DFT results

## monoclinic mercury tin chloride (HgSnCl₄) in C2/c, monoclinic
r2SCAN+rVV10 results
mean Bader basin volume (Hg): 22.6 Å³
mean Bader basin volume (Sn): 23.1 Å³
mean Bader basin volume (Cl): 30.3 Å³

## tetragonal Pt-Au-Zn compound Pt₄AuZn in P4/mmm, tetragonal
r2SCAN results
states at the Fermi level per eV per atom of its element (Pt 5d): 0.72
states at the Fermi level per eV per atom of its element (Au 5d): 0.23
states at the Fermi level per eV per atom of its element (Zn 3d): 0.014

## monoclinic cobalt platinum selenide (CoPt₂Se₆) in C2/m, monoclinic
r2SCAN+rVV10 results
permittivity at 633 nm (ε1): 13
permittivity at 633 nm (ε2): 13

## triclinic sodium lithium manganese bromide (NaLi₂MnBr₆) in P1, triclinic
r2SCAN+U+rVV10 results
electron mass (at 4° from [110]): 1.2 m_e
electron mass (at 12° from [10−1]): 3.9 m_e
electron mass (at 26° from [1−11]): 32 m_e

## Tl3SeI in P63/mmc
r2SCAN+rVV10 results
hole mass (in the ab plane): 0.50 m_e
hole mass (along c): 0.66 m_e

## Sc3Ru3GeSi2 in P-62m
r2SCAN results
wavelength (dip in reflectance): 550 nm
reflectance (dip in reflectance): 46 %

## Ca2TaMoO6 in P21/c
r2SCAN+U results
shear modulus: 89.1 GPa
Young's modulus: 228 GPa
Poisson ratio: 0.28
density: 6.14 g/cm³
hydrostatic bulk modulus: 174 GPa
universal anisotropy index: 0.37

## orthorhombic La-Zn-Al compound La₂Zn₂Al in Cmmm, orthorhombic
r2SCAN results
field gradient Vzz (La): 15.6 ×10²¹ V/m²
field gradient's asymmetry (La): 0.02
quadrupole coupling size (La): 77.7 MHz
highest NQR line (La): 16.7 MHz
field gradient Vzz (Zn): 5.31 ×10²¹ V/m²
field gradient's asymmetry (Zn): 0.22